We ran r2SCAN meta-GGA on MgTiCu4Zn2 (P4/mmm) and found that its occupation n_3d per Ti atom is 3.2, its centroid of the occupied Ti 3d PDOS (E_F = 0) is -1.90 eV, its occupation n_3d per Cu atom is 9.8, its centroid of the occupied Cu 3d PDOS (E_F = 0) is -3.40 eV, its occupation n_3d per Zn atom is 10 and its centroid of the occupied Zn 3d PDOS (E_F = 0) is -7.38 eV. We ran r2SCAN meta-GGA on PbGaNbO5 (C2/c) and found that its occupation n_6s per Pb atom is 1.9, its DOS-weighted average of E − E_VBM over occupied Pb 6s states is -5.54 eV, its occupation n_6p per Pb atom is 0.8, its DOS-weighted average of E − E_VBM over occupied Pb 6p states is -3.43 eV, its occupation n_4s per Ga atom is 0.5 and its DOS-weighted average of E − E_VBM over occupied Ga 4s states is -6.24 eV. When YNiP (P-6m2) is calculated with r2SCAN meta-GGA, the occupation n_4d per Y atom is 2.1, the centroid of the occupied Y 4d PDOS (E_F = 0) is -2.85 eV, the occupation n_3d per Ni atom is 8.9, the centroid of the occupied Ni 3d PDOS (E_F = 0) is -2.04 eV, the occupation n_3p per P atom is 4.0 and the centroid of the occupied P 3p PDOS (E_F = 0) is -3.91 eV. When AuCrI4 (C2/c) is calculated with r2SCAN+U+rVV10, the occupation n_5d per Au atom is 9.7, the DOS-weighted average of E − E_VBM over occupied Au 5d states is -2.41 eV, the occupation n_3d per Cr atom is 4.7, the DOS-weighted average of E − E_VBM over occupied Cr 3d states is -2.41 eV, the occupation n_5p per I atom is 5.2 and the DOS-weighted average of E − E_VBM over occupied I 5p states is -2.12 eV. When La4PTe3 (R-3m) is calculated with r2SCAN+rVV10, the occupation n_5d per La atom is 2.1, the occupation n_4f per La atom is 0.2, the centroid of the occupied La 4f PDOS (E_F = 0) is -2.15 eV, the occupation n_3p per P atom is 3.8, the centroid of the occupied P 3p PDOS (E_F = 0) is -2.63 eV and the occupation n_5s per Te atom is 1.6. We ran r2SCAN+rVV10 on GeIrSe4 (C2/m) and found that its occupation n_4s per Ge atom is 1.4, its centroid of the occupied Ge 4s PDOS (E_F = 0) is -8.51 eV, its occupation n_4p per Ge atom is 2.3, its occupation n_5d per Ir atom is 7.6, its centroid of the occupied Ir 5d PDOS (E_F = 0) is -2.77 eV and its occupation n_4p per Se atom is 4.3. We ran r2SCAN meta-GGA on BaMg7Ag5 (Imm2) and found that its occupation n_5p per Ba atom is 6.0, its centroid of the occupied Ba 5p PDOS (E_F = 0) is -13.71 eV, its occupation n_4d per Ag atom is 9.9 and its centroid of the occupied Ag 4d PDOS (E_F = 0) is -5.09 eV. When C27H41NO8S (P1) is calculated with r2SCAN+rVV10, the occupation n_2p per N atom is 4.0, the DOS-weighted average of E − E_VBM over occupied N 2p states is -4.78 eV, the occupation n_3p per S atom is 2.7 and the DOS-weighted average of E − E_VBM over occupied S 3p states is -4.75 eV. We ran r2SCAN+U on Co3U2O8 (Pnnm) and found that its occupation n_3d per Co atom is 7.2, its DOS-weighted average of E − E_VBM over occupied Co 3d states is -2.99 eV, its occupation n_6d per U atom is 1.6, its DOS-weighted average of E − E_VBM over occupied U 6d states is -4.18 eV, its occupation n_5f per U atom is 2.6 and its DOS-weighted average of E − E_VBM over occupied U 5f states is -1.45 eV. When CaSc2Pt2 (I4/mmm) is calculated with r2SCAN meta-GGA, the occupation n_3d per Sc atom is 1.9, the centroid of the occupied Sc 3d PDOS (E_F = 0) is -2.40 eV, the occupation n_5d per Pt atom is 9.1 and the centroid of the occupied Pt 5d PDOS (E_F = 0) is -3.81 eV. When Zr2W4Zn3C3 (C2/c) is calculated with r2SCAN meta-GGA, the occupation n_4d per Zr atom is 3.1, the centroid of the occupied Zr 4d PDOS (E_F = 0) is -2.85 eV, the occupation n_5d per W atom is 5.0, the centroid of the occupied W 5d PDOS (E_F = 0) is -3.69 eV, the occupation n_3d per Zn atom is 9.9 and the centroid of the occupied Zn 3d PDOS (E_F = 0) is -7.37 eV. When C10H8CoN2O6V2 (P-1) is calculated with r2SCAN+rVV10, the occupation n_3d per V atom is 3.0, the DOS-weighted average of E − E_VBM over occupied V 3d states is -4.71 eV, the occupation n_2p per C atom is 2.6, the DOS-weighted average of E − E_VBM over occupied C 2p states is -5.44 eV, the occupation n_2p per O atom is 4.8 and the DOS-weighted average of E − E_VBM over occupied O 2p states is -3.87 eV. We ran r2SCAN meta-GGA on MgPt6Al8 (R-3) and found that its occupation n_5d per Pt atom is 9.1, its centroid of the occupied Pt 5d PDOS (E_F = 0) is -4.20 eV, its occupation n_3p per Al atom is 2.2 and its centroid of the occupied Al 3p PDOS (E_F = 0) is -4.06 eV. We ran r2SCAN meta-GGA on boron (P42/nnm) and found that its occupation n_2p per B atom is 2.3 and its centroid of the occupied B 2p PDOS (E_F = 0) is -4.11 eV. When BaBiPuO6 (P-31c) is calculated with r2SCAN+U, the occupation n_5p per Ba atom is 5.9, the DOS-weighted average of E − E_VBM over occupied Ba 5p states is -10.37 eV, the occupation n_6s per Bi atom is 1.8, the DOS-weighted average of E − E_VBM over occupied Bi 6s states is -7.14 eV, the occupation n_6p per Bi atom is 1.2 and the DOS-weighted average of E − E_VBM over occupied Bi 6p states is -3.35 eV. When SrCaZn2As3 (C2/m) is calculated with r2SCAN meta-GGA, the occupation n_3d per Zn atom is 10, the DOS-weighted average of E − E_VBM over occupied Zn 3d states is -7.56 eV, the occupation n_4s per As atom is 1.8, the DOS-weighted average of E − E_VBM over occupied As 4s states is -10.96 eV, the occupation n_4p per As atom is 4.7 and the DOS-weighted average of E − E_VBM over occupied As 4p states is -2.70 eV. When C7H9AuN4S2 (P-1) is calculated with r2SCAN+rVV10, the occupation n_1s per H atom is 0.6, the DOS-weighted average of E − E_VBM over occupied H 1s states is -6.95 eV, the occupation n_3p per S atom is 4.3 and the DOS-weighted average of E − E_VBM over occupied S 3p states is -3.74 eV. When RbAuPaSe3 (Cmcm) is calculated with r2SCAN+rVV10, the occupation n_4p per Rb atom is 6.0, the DOS-weighted average of E − E_VBM over occupied Rb 4p states is -11.82 eV, the occupation n_5d per Au atom is 9.6, the DOS-weighted average of E − E_VBM over occupied Au 5d states is -4.66 eV, the occupation n_6d per Pa atom is 2.5 and the occupation n_5f per Pa atom is 1.9. We ran r2SCAN meta-GGA on CmMnSbO (P4/nmm) and found that its occupation n_5s per Sb atom is 1.6, its DOS-weighted average of E − E_VBM over occupied Sb 5s states is -9.57 eV, its occupation n_5p per Sb atom is 4.1, its DOS-weighted average of E − E_VBM over occupied Sb 5p states is -2.61 eV, its occupation n_2p per O atom is 4.8 and its DOS-weighted average of E − E_VBM over occupied O 2p states is -4.63 eV. When Na2Sn(BO3)2 (R-3) is calculated with r2SCAN meta-GGA, the occupation n_5s per Sn atom is 0.6, the DOS-weighted average of E − E_VBM over occupied Sn 5s states is -7.18 eV, the occupation n_5p per Sn atom is 1.0, the DOS-weighted average of E − E_VBM over occupied Sn 5p states is -4.68 eV, the occupation n_2p per B atom is 1.0 and the DOS-weighted average of E − E_VBM over occupied B 2p states is -4.16 eV. We ran r2SCAN meta-GGA on Gd6MnSi2S14 (P3) and found that its occupation n_5d per Gd atom is 1.8, its occupation n_4f per Gd atom is 7.1, its DOS-weighted average of E − E_VBM over occupied Gd 4f states is -5.08 eV, its occupation n_3d per Mn atom is 5.3, its DOS-weighted average of E − E_VBM over occupied Mn 3d states is -2.61 eV and its occupation n_3p per Si atom is 2.2. When half-Heusler ThPtSn is calculated with r2SCAN meta-GGA, the occupation n_5s per Sn atom is 1.4, the DOS-weighted average of E − E_VBM over occupied Sn 5s states is -7.09 eV, the occupation n_5p per Sn atom is 2.8 and the DOS-weighted average of E − E_VBM over occupied Sn 5p states is -2.05 eV. When BaAu4In3 (P4/mmm) is calculated with r2SCAN meta-GGA, the occupation n_5p per In atom is 2.2 and the centroid of the occupied In 5p PDOS (E_F = 0) is -3.09 eV. We ran r2SCAN meta-GGA on HfNbIn2 (P4/mmm) and found that its occupation n_5p per In atom is 2.2 and its centroid of the occupied In 5p PDOS (E_F = 0) is -3.38 eV.